Calculated properties

Al$_{2}$C in P6$_{3}$/mmc, no. 194; Boltzmann equation in r2SCAN; mean relative phonon linewidth at room temperature (r2SCAN): 1.1 %
MnO$_{8}$Sr$_{4}$Ti in Cmmm, no. 65; HSE06; calculated bandgap: 3.27 eV